Computed values

Zn2P2O7 (space group C2) / r2SCAN / electron mass (at 23° from the normal to the ab plane) 0.49 m_e / electron mass (across that direction) 0.57 m_e